Within r²SCAN, Zn2VO7P in Cm, #8 is found to have a number of electrons in occupied 2p states per O atom of 5.0 and an occupied O 2p band centre relative to the VBM of -2.99 eV.
Within r²SCAN, GaCoMnTi in F-43m, #216 is found to have an elastic tensor component C11 of 154 GPa, an elastic tensor component C12 of 119 GPa and an elastic tensor component C44 of 98.7 GPa.
Within r²SCAN, BiPd2La5 in I4/mcm, #140 is found to have a net μ_spin (SOC) of 0.91 μB per formula unit.
AlCoNi2 in F-43m, #216 was studied in r²SCAN, where its interband ε2 at 0.5 eV equals 15, its interband ε2 at 0.75 eV equals 8.4, its interband ε2 at 1 eV equals 16, its interband ε2 at 1.25 eV equals 17, its interband ε2 at 1.5 eV equals 21 and its interband ε2 at 2 eV equals 14.
Within r²SCAN, Zn4CdS5 in P3m1, #156 is found to have an E_hull of 23 meV/atom, a crystal binding energy relative to isolated atoms of 3.10 eV atom⁻¹ and a density of 4.29 g cm⁻³.
Within r²SCAN, AgKSeO4 in P31c, #159 is found to have a mean atoms-in-molecules (AIM) charge on K of 0.90 e, a mean atoms-in-molecules (AIM) charge on Ag of 0.70 e, a mean atoms-in-molecules (AIM) charge on Se of 2.91 e and a mean atoms-in-molecules (AIM) charge on O of -1.13 e.
A 2D sheet of BiSeI in P2_1/m, #11 (thickness of 3 layers) was studied in PET-OMat-S+D3(BJ) (machine-learned potential), where its energy of cleavage equals 0.25 J m-2.
Within r²SCAN, SnFe6La12 in Im-3, #204 is found to have a number of interstitial electrons per formula unit of 0.38.
An interstitial Zn atom (Zn(i)) in Ti2MgCaO6 in R3, #146 was studied in r2SCAN, against HSE06's band edges, where its donor CTL below the CB minimum equals 0.97 eV and its ionization energy of the deepest defect level, measured from the nearer band edge equals 1.16 eV.
AmAsO4 in I4_1/a, #88 was studied in r²SCAN, where its root mean square atomic displacement (Am, ∥ c, 298 K) equals 0.064 Å, its u_rms,⊥c(Am, 298 K) equals 0.069 Å, its root mean square atomic displacement (As, ∥ c, 298 K) equals 0.065 Å, its u_rms,⊥c(As, 298 K) equals 0.058 Å, its root mean square atomic displacement (O, ∥ c, 298 K) equals 0.083 Å and its u_rms,⊥c(O, 298 K) equals 0.083 Å.
Ca5Al2As6 in Pbam was studied in r²SCAN, where its c-axis hole mass mh,c equals 0.21 m_e, its hole effective mass along the b axis equals 1.6 m_e and its effective mass of holes in the a direction equals 35 m_e.
The (101) facet of Hg2SiS4 in I-42m, #121 (t_film = 15.1 Å) was studied in HSE, where its calculated minimum direct band gap equals 2.846 eV.
Within r²SCAN, the (112) surface of Ti2Ni2GaSb in I-42d (ending in Ti over Ti and 2 Ni and, on the other side, ending in GaSb over 2 Ni) is found to have a γ_avg of 1.83 J m-2 and a tensile surface stress averaged over both faces and all in-plane directions of 0.5 N/m.
CuCoS2 in R-3m was studied in r2SCAN+rVV10, where its electron effective mass m* equals 0.48 m_e.
TaBa2N3 in Cmce, #64 was studied in r²SCAN, where its electron effective mass m* equals 0.84 m_e.
Within r2SCAN with HSE06 band edges, the As vacancy (VAs) in Zn2Ge2AsP3 in C2, #5 (remark: further charges may be stable) is found to have an ε(0/1-) − Ev of 0.65 eV and an Ec − ε(0/1-) of 1.14 eV.
Mn2KF5 in Cmmm, #65 was studied in r2SCAN+U, where its net magnetization equals 0.00 μ_B/atom.
Within r²SCAN, RhLi8O6 in R-3, #148 is found to have an in-plane electron effective mass m*ab of 16 m_e and an electron effective mass me* along the c direction of 24 m_e.
NaKAsH in P3m1, #156 was studied in vdW-DF2, where its minimum optical phonon frequency ω_min at the Γ point (imaginary modes negative) equals 59.39 cm^-1.
Within r²SCAN, Y4CoBi in P21/c is found to have a number of electrons in occupied 6p states per Bi atom of 3.8 and an occupied Bi 6p band centre relative to EF of -2.90 eV.
Within r2SCAN+rVV10, a hexagonal AuSn(10-10)/orthorhombic CaB2O4(001) junction (remark: this method failed a lab check: work of separation) is found to have a work of separation per unit area of 0.363 J m-2.
The (10-1) facet of Sr2VO9As2 in Cc, #9 (2 O termination above 2 O and Sr2VOAs2, from the bulk band edges) was studied in r2SCAN+U, where its surface electron affinity equals 4.15 eV.
Ni15Fe4Hf in P4/mmm, #123 was studied in r²SCAN, where its mean atoms-in-molecules (AIM) charge on Hf equals 1.58 e, its mean atoms-in-molecules (AIM) charge on Fe equals 0.53 e and its mean atoms-in-molecules (AIM) charge on Ni equals -0.25 e.
Within r²SCAN, Hg4SSe2Te in P4/mmm, #123 (cell parameters taken from Pb4SSe2Te) is found to have an average distance from each atom to its closest neighbor of 2.750 Å and a mean Hg-site bond distance (CN = 6) of 3.116 Å.
VC10N2H8F3 in I222, #23 was studied in r2SCAN+rVV10 and HSE06, where its elastic tensor component C44 equals 7.8 GPa, its elastic tensor component C55 equals 3.4 GPa and its elastic tensor component C66 equals 9.8 GPa.
Cd2CP2O6Cl2·5H2O in P-1, #2 was studied in r2SCAN+rVV10, where its electron effective mass m* equals 0.97 m_e.
Within GGA-PBEsol, Zn4AsPN6 in Cm, #8 is found to have an electron effective mass m* of 0.26 m_e.
Within r²SCAN, Zn5AgNi in P4/mmm, #123 is found to have a mean atomic volume of 14.7 A^3/atom.
SnZn3Ti12 in Im-3m, #229 was studied in r²SCAN, where its density equals 5.595 g cm⁻³, its average distance from each atom to its closest neighbor equals 2.812 Å, its lattice parameter along the a axis equals 8.082 Å, its average nearest-neighbor distance around Sn (CN = 12) equals 2.909 Å and its average nearest-neighbor distance around Zn (CN = 12) equals 2.840 Å.
InZn4Au5 in P4/mmm, #123 was studied in r²SCAN, where its electronic density of states N(EF) with SO coupling equals 0.24 per eV per atom.
Within r2SCAN+rVV10, EuTeO3I in P2_1/c, #14 is found to have a mean atomic volume of 20.2 A^3/atom.
Sn2VO6 in Pbcn was studied in r2SCAN+U+rVV10 (remark: the magnetic order is undecided), where its net magnetization equals 0.11 μ_B/atom.